| formula | symmetry | theory | hole self-trapping energy [eV] | depth of the self-trapped hole's level [eV] |
|---|---|---|---|---|
| ZrW2O8 | P213 | r2SCAN | 1.04 | 2.63 |